With DFT (r2SCAN), we obtain for Ni<sub>2</sub>Sc<sub>5</sub> in No. 72 an electrons per atom (filled shells, Sc 3d) of 1.9, a band centre from the Fermi level (filled shells, Sc 3d) of -1.36 eV, an electrons per atom (filled shells, Ni 3d) of 8.8 and a band centre from the Fermi level (filled shells, Ni 3d) of -2.12 eV.
Calculations on Ba2Zn2As3 in C2/m with r²SCAN+rVV10 yield a mean on site force constant (Ba) of 74 N/m, a mean on site force constant (Zn) of 68 N/m and a mean on site force constant (As) of 101 N/m.